First-principles data

[r2SCAN+rVV10] Zn2AsI in I-42d: unit cell volume (Z = 4) = 428.2 Å³
[r2SCAN] Bi4Se4I3Cl in Pm: unit cell volume (12 atoms) = 408.8 Å³
[r2SCAN+rVV10] Li3Ca2Mg in R-3m: cell volume V (hexagonal axes) = 501.8 Å³, number of formula units Z = 3
[r2SCAN] KCo4Al2As2 in P4/mmm: cell volume = 144.1 Å³, number of atoms in the cell = 9
[r2SCAN] Y6Ir5Pd in Immm: volume of the conventional unit cell (24 atoms) = 483.1 Å³
[r2SCAN] Sc4Pd2In5 in P2/m: unit cell volume = 234.6 Å³, number of formula units Z = 1
[PBE] PtPdGe2 in Pmn21: unit cell volume (Z = 2) = 133.9 Å³
[PBE] Ti5ZnIn3 in P63/mcm: unit cell volume = 333.4 Å³, number of atoms in the cell = 18
[HSE06+D3] B7N4P3 in Cm: volume of the conventional unit cell (Z = 2) = 338.0 Å³
[PW91] LiHg2Si2 in P4/mbm: conventional cell volume = 200.3 Å³, number of formula units Z = 2, volume per atom = 20.03 Å³
[r2SCAN+rVV10] La3Th in Pm-3m: unit cell volume (Z = 1) = 135.8 Å³, volume per atom = 33.94 Å³
[HSE06] CsRbCu2SSe in Amm2: cell volume = 414.4 Å³, number of formula units Z = 2
[MACE-MPA-0 (machine-learned potential)] ScMnAl in Imma: unit cell volume (Z = 4) = 198.7 Å³
[PET-OMat-S (machine-learned potential)] InB3N4 in P-4m2: unit cell volume = 62.93 Å³, number of formula units Z = 1
[PBEsol] cesium hexafluoroscandate in Fm-3m: conventional cell volume = 876.8 Å³, number of formula units Z = 4
[r2SCAN+U] NiFe3O5F in Pna21: cell volume (40 atoms) = 428.0 Å³, volume per atom = 10.70 Å³
[r2SCAN] BaSrTaNbO7 in Cm: unit cell volume (Z = 4) = 635.4 Å³
[r2SCAN] Sr2HfPbO6 in P4/mmm: volume of the conventional unit cell = 145.0 Å³, number of atoms in the cell = 10
[HSE06] calcium pyrovanadate in P-1: unit-cell volume = 292.2 Å³, number of atoms in the cell = 22
[r2SCAN+rVV10] Sn3Ge3Cl16 in P1: unit cell volume (22 atoms) = 572.2 Å³, volume per atom = 26.01 Å³
[PBEsol] strontium orthoplumbate in Pbam: unit-cell volume = 217.6 Å³, number of atoms in the cell = 14
[PBEsol] K2V2Br5Cl in Amm2 (remark: not the ground state): unit cell volume (20 atoms) = 560.8 Å³
[PBEsol] MoRu2Si in P4/mmm: unit cell volume (Z = 1) = 53.10 Å³
[PBE+D3] rock-salt silver chloride: unit cell volume (8 atoms) = 168.4 Å³
[r2SCAN+U] Li2MnF5 in C2/c: cell volume (32 atoms) = 335.4 Å³, volume per atom = 10.48 Å³
[r2SCAN] LaAuSi in P63/mmc: cell volume V (Z = 4) = 281.0 Å³, volume per atom = 23.42 Å³
[HSE06] PtFeCo6 in Cmmm (remark: doubtful): unit cell volume (16 atoms) = 202.1 Å³
[r2SCAN] aluminum iodide in P21/c: volume of the unit cell = 725.8 Å³, number of formula units Z = 4
[r2SCAN] AgPd(BF4)2 in C2/m: cell volume = 340.6 Å³, number of atoms in the cell = 24, volume per atom = 14.19 Å³
[r2SCAN] Y2MoO2 in I4/mmm (remark: not the ground state): unit-cell volume = 188.6 Å³, number of atoms in the cell = 10
[r2SCAN] ScTeS in Immm: unit-cell volume (12 atoms) = 283.2 Å³
[PET-OMat-S (machine-learned potential)] tellurium in C2/m (remark: doubtful: it relaxed to a cell whose proportions differ from the given one's by over 8%): cell volume = 201.5 Å³, number of atoms in the cell = 6